Q: What does r²SCAN give for CaSnN2 in R-3m?
A: The conventional cell volume (hexagonal axes, 12 atoms) is 157.7 Å³ and the volume per atom is 13.14 Å³.

Task: estimate the PET-OMat-S (machine-learned potential) result for titanium (Ti) in Fm-3m.
Answer: conventional cell volume 68.94 Å³ and number of atoms in the cell 4

Task: estimate the GGA-PBEsol result for Fr5HF4 in I4/m.
Answer: conventional cell volume 578.0 Å³, number of formula units Z 2 and volume per atom 28.90 Å³

Task: estimate the PET-OMat-S (machine-learned potential) result for AgCu4Al5 in Cm.
Answer: conventional cell volume (Z = 2) 295.3 Å³